Calculated properties

Task: estimate the LDA result for B2 ScAl.
Answer: cell volume V 36.30 Å³, number of atoms in the cell 2 and volume per atom 18.15 Å³